phosphorus (space group R-3m)
functional: r²SCAN+D3(BJ)
unit cell volume (hexagonal axes): 615.0 Å³
number of atoms in the cell: 24

MnN3Sr3 (space group P63/m)
functional: PET-OMat-S (machine-learned potential)
unit cell volume (14 atoms): 273.5 Å³
volume per atom: 19.53 Å³

L21 InPd2Zr
functional: LDA
unit cell volume: 271.4 Å³
number of atoms in the cell: 16

MgCd3STe3 (space group P3m1)
functional: MACE-MPA-0 (machine-learned potential)
cell volume (8 atoms): 267.0 Å³
volume per atom: 33.38 Å³

Cr2Li2Se5Sr (space group P1)
functional: r2SCAN
volume of the conventional unit cell (60 atoms): 1285 Å³

B2 Mo0.5W0.5
functional: PET-OMAD-S (machine-learned potential)
unit cell volume (2 atoms): 31.00 Å³

potassium tetrachloropalladate(II) (space group P4/mmm)
functional: r2SCAN
cell volume V: 204.3 Å³
number of formula units Z: 1

F6MnSn (space group R-3)
functional: r²SCAN+U+rVV10
unit-cell volume (hexagonal axes, 24 atoms): 325.2 Å³

Zr5SSe5Te4 (space group P3m1)
functional: rev-vdW-DF2
unit-cell volume: 400.2 Å³
number of atoms in the cell: 15

AuBi3O6 (space group P2/m)
functional: PBEsol
unit-cell volume (Z = 1): 152.4 Å³

H3Ni2Ta4 (space group P-4m2)
functional: r2SCAN
unit cell volume: 101.1 Å³
number of formula units Z: 1

ordered V3Sb0.5P0.5 (space group Pmna)
functional: r2SCAN
cell volume (16 atoms): 215.7 Å³
volume per atom: 13.48 Å³

As2Ca2Zn (space group I4/mmm)
functional: PBEsol+D3(BJ)
unit cell volume (Z = 2): 256.2 Å³

Al2Ni (space group P21/m)
functional: EAM (force field)
volume of the conventional unit cell (Z = 2): 80.06 Å³
volume per atom: 13.34 Å³

N7Ti8 (space group Fm-3m)
functional: r2SCAN
unit cell volume (Z = 4): 603.6 Å³

LiRbS (space group P213)
functional: r2SCAN
unit-cell volume: 300.2 Å³
number of atoms in the cell: 12

As4O17Sr10 (space group P1)
functional: HSE06
cell volume (Z = 1): 545.6 Å³
volume per atom: 17.60 Å³

Ga4PtZn3 (space group P4/mmm)
functional: PET-OMat-S (machine-learned potential)
conventional cell volume (8 atoms): 132.7 Å³
volume per atom: 16.59 Å³

ordered Hf0.5Zr0.5O2 (space group Pmmn)
functional: PET-MAD-S 1.6 (machine-learned potential)
unit cell volume (12 atoms): 134.4 Å³

CoP2Zr (space group P4/nmm)
functional: SevenNet-0 (machine-learned potential)
cell volume: 115.7 Å³
number of formula units Z: 2

Cr2CN (space group P-6m2)
functional: r2SCAN
conventional cell volume: 32.70 Å³
number of atoms in the cell: 4

Au2In3Sb (space group R3m)
functional: PBEsol
cell volume V (hexagonal axes): 430.9 Å³
number of formula units Z: 3
volume per atom: 23.94 Å³

TiHf2NbO8 (space group Cmm2)
functional: r2SCAN
volume of the conventional unit cell (Z = 2): 284.4 Å³

AsNi2 (space group P4/nmm)
functional: r2SCAN
volume of the conventional unit cell: 74.16 Å³
number of formula units Z: 2